Calculations on gamma-TiAl in P4/mmm with r²SCAN+rVV10 yield a m_spin(Ti) of 0.31 μ_B.